{"compound": "Ni3Pd11Sb2", "space_group": "C2/m", "system": "(10-1) surface", "method": "r2SCAN meta-GGA", "surface energy [J m⁻²]": 1.56}